DFT results

GaOF [Pmmn]
functional: r2SCAN+rVV10
mass density: 5.46 g cm⁻³
energy relative to the most stable decomposition products: 65 meV per atom
cohesive energy E_c: 4.69 eV per atom

CoIr2S4 [Fd-3m]
functional: r2SCAN
mass density: 7.86 g cm⁻³
energy relative to the most stable decomposition products: -10 meV per atom
cohesive energy E_c: 4.91 eV per atom

Pd11Tl5 [P4/mmm]
functional: r2SCAN
mass density: 13.29 g cm⁻³
cohesive energy E_c: 3.66 eV per atom
density of states at the Fermi energy: 0.469 per eV per atom

KAlICl3 [Pna21]
functional: r2SCAN
mass density: 2.28 g cm⁻³
cohesive energy E_c: 3.39 eV per atom

Li2BeF4 [Fd-3m]
functional: r2SCAN
mass density: 2.85 g cm⁻³
energy relative to the most stable decomposition products: 11 meV per atom
cohesive energy E_c: 4.82 eV per atom

SrYS2 [R-3m]
functional: PBEsol
mass density: 4.37 g cm⁻³
density of states at the Fermi energy: 0.34 per eV per atom

ZrSeS2 [P21/m]
functional: r2SCAN+rVV10
mass density: 4.37 g cm⁻³
energy relative to the most stable decomposition products: 49 meV per atom
cohesive energy E_c: 5.04 eV per atom

Au2Ga2Bi [P63/mmc]
functional: r2SCAN
mass density: 11.26 g cm⁻³
energy relative to the most stable decomposition products: 46 meV per atom
cohesive energy E_c: 3.09 eV per atom
density of states at the Fermi energy: 0.35 per eV per atom

PtBe [Pm-3m]
functional: r2SCAN
mass density: 14.96 g cm⁻³
energy relative to the most stable decomposition products: -23 meV per atom
cohesive energy E_c: 5.50 eV per atom
density of states at the Fermi energy: 0.41 per eV per atom

Ta5Ni2Ge3 [P21/m]
functional: r2SCAN
mass density: 13.34 g cm⁻³
energy relative to the most stable decomposition products: 75 meV per atom
cohesive energy E_c: 6.42 eV per atom
density of states at the Fermi energy: 0.54 per eV per atom

ZnHfF6 [P21/c]
functional: r2SCAN
mass density: 4.98 g cm⁻³
energy relative to the most stable decomposition products: 11 meV per atom
cohesive energy E_c: 5.15 eV per atom

AgHgSbI6 [R3]
functional: r2SCAN+rVV10
mass density: 6.04 g cm⁻³
energy relative to the most stable decomposition products: 13 meV per atom
cohesive energy E_c: 2.03 eV per atom